chalcopyrite CdSiP2, (001)-plane biaxial strain: -1% by HSE -> calculated electronic band gap 2.14 eV [measured: unstrained CdSiP2 (I-42d): band gap = 2.2 eV]
Cd4Te3Se (space group P-43m), holes by r2SCAN with spin–orbit coupling (remark: The undoped crystal's own electrons and holes change the coefficient by 10 μV/K or more up to 10¹⁸ per cm³ at 900 K, and the second set's often at heavier doping and lower temperature too. Those values hang on the gap, and on giving electrons and holes the same relaxation time. r2SCAN usually makes a gap too narrow. HSE06 gives these bands a gap of 1.17 eV) -> Seebeck coefficient (1e+18 cm⁻³ doping, 300 K) 478 μV/K, Seebeck coefficient (1e+19 cm⁻³ doping, 300 K) 284 μV/K, Seebeck coefficient (1e+20 cm⁻³ doping, 300 K) 115 μV/K, Seebeck coefficient (1e+21 cm⁻³ doping, 300 K) 35 μV/K
C2H8INOGe (space group P-1, No. 2), external pressure of 4.5 GPa by r2SCAN+rVV10 -> V/N 9.8 Å³ per atom
Ba4BiAsO (space group Cmcm, No. 63) by r2SCAN shifted to the HSE06 gap with spin–orbit coupling -> index of refraction for a-polarized light (589 nm) 3.24, index of refraction for b-polarized light (589 nm) 3.59, index of refraction along c at a wavelength of 589 nm 3.24
YHf2N3 (space group Immm) by r²SCAN -> λ at the reflectance dip 420 nm, R_min at the reflectivity dip 3 %
MnFeSi2 (space group Fm-3m, No. 225), Re-for-Mn substitution, 1 out of 8 by r2SCAN+rVV10 -> DOS near E_F (about ±0.4 eV) 0.686 states/eV per atom
Mg8Au3Bi2 (space group Cmmm, No. 65) by r²SCAN -> Au 5d PDOS at E_F (states/eV/Au atom) 0.026, Bi 6s PDOS at E_F (states/eV/Bi atom) 0.012, Bi 6p PDOS at E_F (states/eV/Bi atom) 0.29
CuSe4S2Br2 (space group P-1) by HSE -> calculated E_g^dir 1.40 eV